Calculated properties

compound, space group, case, method, remark, result
orthorhombic ZnAlON, Pmc2_1, point defect C_N, DFT-HSE06, -, E(+1/0) - E_VBM 0.69 eV; E_CBM - E(+1/0) 2.75 eV; E(0/-1) - E_VBM 1.66 eV; E_CBM - E(0/-1) 1.78 eV
orthorhombic Ba2MgBi2, Ibam, holes, HSE06 + SOC, -, "S (300 K, doping 1e+18 cm⁻³) 421 μV/K; S (300 K, doping 1e+19 cm⁻³) 236 μV/K; S (300 K, doping 1e+20 cm⁻³) 99 μV/K; S (300 K, doping 1e+21 cm⁻³) 30 μV/K"
Ca2Hf7O16, R-3, "(01-12) surface, ending in O over O, O, Hf and Ca", DFT-r2SCAN, -, surface energy per unit area 1.73 J/m2
rhombohedral Sn3Si11, R3m, same cell size and shape as Ge3Si11, DFT-r2SCAN, -, mean NN distance 2.322 Å; avg. NN distance at the Sn site (4 neighbors) 2.458 Å
HfZrO4, Pc, "La_Zr-Sr_Hf complex, alloy in an ordered configuration", DFT-r2SCAN, the host may rearrange around La_Zr–Sr_Hf(+2); the host may rearrange around Sr_Hf(+2), binding energy for La_Zr (q = 0) + Sr_Hf (q = +2) ⇌ (La_Zr-Sr_Hf) (q = +2) (positive if bound) 0.14 eV
monoclinic C4H12N2NiO6S2, P2_1/c, -, r2SCAN+rVV10, -, E_f -0.63 eV per atom
LaPd2Ag3, P6/mmm, -, DFT-r2SCAN, -, reflectivity at 450 nm 51 %; reflectivity at 550 nm 49 %; reflectivity at 633 nm 54 %; reflectivity at 650 nm 56 %
hexagonal LaYH2Cl4, P-6m2, -, r2SCAN+rVV10, -, Vzz(La) 10.2 ×10²¹ V/m²; η of the EFG at La 0.00; magnitude of CQ(La) 51.0 MHz; frequency of the uppermost La NQR line 10.9 MHz; Vzz(Y) 6.62 ×10²¹ V/m²; η of the EFG at Y 0.00
tetragonal In2SnS, I-42d, -, PBE0, "doubtful: the run may have ended in a false, metastable or unconverged electronic or spin state", computed E_gap 0.16 eV
tetragonal CoNi4Rh4, I4/mmm, -, DFT-r2SCAN, -, L* 88; a* value 0.00; b* value 2; metric chroma C*ab 2
rhombohedral MgSb2Te4, R-3m, -, Boltzmann equation in r2SCAN+rVV10, -, "Wigner coherence term as a fraction of the total lattice thermal conductivity at room temperature (r2SCAN, Boltzmann transport) 9.93 %; max-to-min anisotropy ratio of the phonon thermal conductivity at room temperature from r²SCAN BTE calculations 2.96; worst-direction phonon thermal conductivity kph at room temperature (Boltzmann transport, r2SCAN) 0.68 W/m-K; average frequency-normalised phonon linewidth at room temperature (Boltzmann transport, r2SCAN) 3.80 %; Tr(κL)/3 at room temperature from DFT (r2SCAN) and the Boltzmann transport equation 1.57 W/m-K"
tetragonal Fe3Pt12Zn, P4/mmm, -, DFT-r2SCAN, -, total DOS at the Fermi energy calculated with SOC 0.77 per eV per atom; E_coh (SOC) 5.12 eV per atom
TiRuNiAl, F-43m, -, DFT (LDA), -, lowest zone-center optical phonon frequency (negative if imaginary) 199.1 1/cm
Ca3Sb2S4Te2, R-3m, -1.5% biaxial strain in the (0001) plane, r2SCAN+D3(BJ), -, lowest zone-center optical phonon frequency (negative if imaginary) 25.50 1/cm
HgZnSe2, Cm, -0.75% uniaxial strain along [11-20], DFT-HSE06, -, computed Eg (direct) 0.725 eV; strain energy 0.009 meV atom⁻¹; stress along the uniaxial loading direction (positive for tension) -0.412 GPa
rhombohedral HgPb3Se3Te, R3m, under an applied pressure of 6 GPa, DFT-PBEsol, without LO-TO splitting, ω_max(Γ) 158 1/cm
MgZn7O8, Cm, -, DFT-r2SCAN, -, maximum phonon wavenumber 606 1/cm; zone-center wavenumber νLO of the highest longitudinal mode 604 1/cm; DOS-weighted average phonon frequency ωav 329 1/cm; equivalent Debye temperature for the first phonon frequency moment 631 K; widest gap in the phonon density of states 51 1/cm; vibrational zero-point energy 61.2 meV atom⁻¹
rhombohedral KNa2YCl6, R3, "biaxial ε∥ = +3%, (0001) plane", MN12-SX, -, computed Eg (direct) 5.958 eV
monoclinic KCoScBr6, C2, -, r2SCAN+U+rVV10 shifted to the HSE06 gap, -, static refractive index n(0) 1.85; ε∞ 3.44; n at 589 nm 1.91; zero-frequency electronic birefringence Δn(0) 0.037; optical birefringence at 589 nm 0.047; V-number 23
tetragonal MgCdPbHgSe4, I-4, under an applied pressure of 1.5 GPa, DFT-HSE06, -, a-axis length 6.216 Å; unit-cell edge length c 12.40 Å; mass density 5.961 g cm⁻³; mean NN distance 2.630 Å; smallest first-neighbour distance of selenium 2.563 Å; distance from Se to its farthest first-shell neighbor 2.909 Å
triclinic C16H16O3, P-1, -, r2SCAN+rVV10, -, C11 16.2 GPa; C12 7.2 GPa; C13 6.2 GPa; C22 23.4 GPa; C23 9.3 GPa; C33 22.3 GPa
orthorhombic SrMg10Pd2, Fmmm, -, DFT-r2SCAN, -, atomic volume 22.4 Å³ per atom
rhombohedral IrRh3P4S4, R3, -, MACE-MPA-0 (machine-learned potential), -, VRH shear modulus G 94.95 GPa; Hill-averaged Young's modulus 237.9 GPa; highest zone-center phonon frequency of the computed cell 401.3 1/cm; alloy formation enthalpy from the P213 parent compounds IrPS and RhPS 1.308 meV atom⁻¹; ν_VRH 0.253; polycrystalline longitudinal sound velocity 6.585 km s⁻¹
orthorhombic PtAuInTe3, Cmcm, -, DFT-HSE06, -, computed E_gap 0.00 eV
monoclinic LaScW2C3, Cm, -, DFT-r2SCAN, -, atomic volume 15.0 Å³ per atom
film of AuSn4(010) on sodium iodide (100), -, -, r2SCAN+rVV10, -, closest atomic contact across the interface 3.05 Å; interface dipole 0.43 eV
cubic HfPdCu4, F-43m, -, DFT-r2SCAN, -, first-neighbor distance r(Cu–Cu) 2.41 Å; closest Hf–Cu contact distance 2.83 Å; closest Pd–Cu contact distance 2.83 Å
film of LaMg2(111) on lanthanum ferrite (110), -, -, r2SCAN+rVV10, this method failed a lab check: work of separation, work of separation 2.34 J/m2
monoclinic Ba2Mg2Sb3, C2/m, n-type carriers, r2SCAN + SOC, "The undoped crystal's own electrons and holes change the coefficient by 10 μV/K or more up to 10¹⁹ per cm³ at 600 K and up to 10¹⁹ at 900 K, and the second set's often at heavier doping and lower temperature too. Those values, of which some even have their sign reversed, hang on the gap, and on giving electrons and holes the same relaxation time. r2SCAN usually makes a gap too narrow. HSE06 gives these bands a gap of 0.68 eV", (PF/τ)_max (300 K) 6.9 ×10¹⁰ W/(m K² s); (PF/τ)_max (600 K) 11 ×10¹⁰ W/(m K² s); (PF/τ)_max (900 K) 13 ×10¹⁰ W/(m K² s)
monoclinic Ag2CO3, -, under an applied pressure of 5 GPa, MACE-MPA-0 (machine-learned potential), -, lowest zone-center optical phonon frequency (negative if imaginary) 21.48 1/cm
Ti5WZn2, I4/mmm, "(100) surface, 6.8 Å film", HISS, -, computed E_gap 0.00 eV
Zn3Cd3SeTe5, P3m1, -, DFT-HSE06, -, computed Eg (direct) 1.161 eV